Simulation summary

DFT-r2SCAN predicts that SnPd6Ca2 (space group #164) has a Ca-site V_zz of 0.76 ×10²¹ V/m², a calcium electric field gradient (EFG) asymmetry parameter of 0.00, a size of the Ca NMR quadrupolar coupling C_Q of 0.754 MHz, a position of the highest-frequency peak in the calcium NQR spectrum of 0.162 MHz, a Pd-site V_zz of -7.52 ×10²¹ V/m² and a palladium electric field gradient (EFG) asymmetry parameter of 0.30. r2SCAN+rVV10 predicts that AuFrBr3 (space group #139) has a Fr-site V_zz of 0.79 ×10²¹ V/m².